AFQMC on the volume (with the RPA's size correction and r2SCAN+rVV10's curve) predicts that Ga2Se2S (space group #44) has a B_AFQMC of 39.6 GPa and a V_AFQMC of 23.47 Å3/atom.